## Ta2FeCoNi4 (Cmmm)
PBEsol+DMFT results
coefficient of the T-linear term in the electronic heat capacity: 54.608 mJ/(mol K²)

## monoclinic Ba5Si4 (C2/m, #12)
DFT (r2SCAN) results
E_hull: 32 meV atom⁻¹
cohesive energy: 3.68 eV/atom
total density of states (TDOS) at EF: 0.23 per eV per atom
unenhanced Sommerfeld coefficient γ: 4.95 mJ/(mol K²)
crystal density: 4.39 g/cm^3

## tetragonal Ga5P3Sb2 (I-4m2, #119)
DFT (r2SCAN) results
lowest Γ-point phonon frequency excluding acoustic modes (imaginary reported as negative): 41.84 cm^-1
average linear CTE at 300 K: 5.521 ×10⁻⁶ K⁻¹
average Grüneisen parameter at 300 K: 0.721
isobaric heat capacity Cp at T = 300 K: 227.8 J/(mol K)
entropy at 298.15 K: 313.3 J/(mol K)

## CaY2Sn2 (P4/mbm)
DFT (r2SCAN) results
E_hull: 87 meV atom⁻¹
cohesive energy: 4.13 eV/atom
total density of states (TDOS) at EF: 0.39 per eV per atom
unenhanced Sommerfeld coefficient γ: 4.60 mJ/(mol K²)
crystal density: 5.22 g/cm^3
energy of formation including the spin-orbit interaction: -0.765 eV/atom

## tetragonal VNi7 (I4/mmm, #139)
PBEsol+DMFT results
coefficient of the T-linear term in the electronic heat capacity: 27.776 mJ/(mol K²)

## Ti3Al (P63/mmc)
PBEsol+DMFT at 600 K with a fixed double counting results
DMFT magnetic-ion character of the band-edge states (lesser of the two edge values, 0 if there is no gap or a broad band defines it): 0.00 %
electronic heat capacity coefficient by DMFT: 7.6 mJ/(mol K²)

## orthorhombic LiPb2SbS4 (Imma, #74)
DFT (r2SCAN) results
E_hull: 59 meV atom⁻¹
cohesive energy: 3.36 eV/atom
total density of states (TDOS) at EF: 0.003 per eV per atom
unenhanced Sommerfeld coefficient γ: 0.048 mJ/(mol K²)
crystal density: 5.96 g/cm^3
energy of formation including the spin-orbit interaction: -0.607 eV/atom

## MgIn2 (Cmcm)
DFT (r2SCAN) results
E_hull: 55 meV atom⁻¹
cohesive energy: 2.22 eV/atom
total density of states (TDOS) at EF: 0.40 per eV per atom
unenhanced Sommerfeld coefficient γ: 2.79 mJ/(mol K²)
crystal density: 5.75 g/cm^3

## trigonal Bi3Mn4O12(NO3) (bismuth manganese oxynitrate) (P312, #149)
r²SCAN+U+rVV10 results
vibrational entropy S_vib at T = 50 K: 46 J/(mol K)
vibrational entropy S_vib at T = 100 K: 136 J/(mol K)
vibrational entropy S_vib at T = 200 K: 306 J/(mol K)
vibrational entropy S_vib at T = 298 K: 451 J/(mol K)
vibrational entropy S_vib at T = 600 K: 780 J/(mol K)
vibrational entropy S_vib at T = 1000 K: 1053 J/(mol K)

## Ag4Se2S (C2/m)
DFT (r2SCAN) results
E_hull: 64 meV atom⁻¹
cohesive energy: 2.84 eV/atom
total density of states (TDOS) at EF: 0.15 per eV per atom
unenhanced Sommerfeld coefficient γ: 2.52 mJ/(mol K²)
crystal density: 7.06 g/cm^3

## tetragonal Hf3ZrO8 (I-42m, #121)
DFT-PBEsol results
average linear CTE at 300 K: 11.92 ×10⁻⁶ K⁻¹
average Grüneisen parameter at 300 K: 2.433
isobaric heat capacity Cp at T = 300 K: 233.2 J/(mol K)
entropy at 298.15 K: 242.4 J/(mol K)

## tetragonal Co5Pd (P4/mmm, #123)
PBEsol+DMFT results
coefficient of the T-linear term in the electronic heat capacity: 102.72 mJ/(mol K²)

## AgIn with Ni on 2 of 10 Ag sites
DFT (r2SCAN) results
remark: it fails the test of stability
volume change on formation from the elements: -5.72 %
heat of formation (ΔH_form): -0.00378 eV/atom
decomposition energy (compound minus competing phases): 0.092 eV/atom

## VO, (11-20) film, about 9 Å thick, with S for the outermost O
PBEsol+DMFT results
coefficient of the T-linear term in the electronic heat capacity: 5.314 mJ/(mol K²)

## tetragonal Sn3O4 (tritin tetroxide) (P42/mbc, #135)
DFT (r2SCAN) results
vibrational entropy S_vib at T = 50 K: 18.9 J/(mol K)
vibrational entropy S_vib at T = 100 K: 54.6 J/(mol K)
vibrational entropy S_vib at T = 200 K: 119.7 J/(mol K)
vibrational entropy S_vib at T = 298 K: 172.2 J/(mol K)
vibrational entropy S_vib at T = 600 K: 280.7 J/(mol K)
vibrational entropy S_vib at T = 1000 K: 366.8 J/(mol K)

## Y4Fe4BC3 (I4mm)
PBEsol+DMFT results
coefficient of the T-linear term in the electronic heat capacity: 32.76 mJ/(mol K²)